Simulation summary

## Ni3AlS4 in I-42m, tetragonal
GGA-PBEsol results
cell volume V: 260.0 Å³
number of atoms in the cell: 16

## MnF2·H2O in Amm2, orthorhombic
r²SCAN+U results
cell volume V (12 atoms): 122.5 Å³

## HfAuAl in F-43m, cubic
PBEsol0 results
conventional cell volume (Z = 4): 236.7 Å³

## Ti3Nb3W2Al4 in I4/mmm
GGA-PBEsol results
cell volume: 386.4 Å³
number of formula units Z: 2
volume per atom: 16.10 Å³

## BaBiF7 in Pa-3, cubic
r²SCAN results
volume of the unit cell (Z = 8): 1015 Å³
volume per atom: 14.10 Å³

## TiWN2 in P3m1, trigonal
PET-OMat-S (machine-learned potential) results
unit cell volume: 48.22 Å³
number of atoms in the cell: 4

## Sr8LaMn in P-3m1, trigonal
r²SCAN results
unit-cell volume: 1032 Å³
number of atoms in the cell: 20
volume per atom: 51.59 Å³

## VMoCo8 in P4/m, tetragonal
r²SCAN results
remark: doubtful
conventional cell volume: 114.8 Å³
number of atoms in the cell: 10

## ScPd in Pm-3m, cubic
vdW-DF-cx results
volume of the conventional unit cell: 34.96 Å³
number of atoms in the cell: 2
volume per atom: 17.48 Å³

## AgAu2AsTe4 in I-42m, tetragonal
PET-MAD-S 1.6 (machine-learned potential) results
conventional cell volume: 499.7 Å³
number of formula units Z: 2

## BaPdZn2 in Cmcm
r²SCAN results
volume of the conventional unit cell: 374.6 Å³
number of atoms in the cell: 16

## Mo4S3Se5 in Pm, monoclinic
rev-vdW-DF2 results
cell volume V: 234.6 Å³
number of formula units Z: 1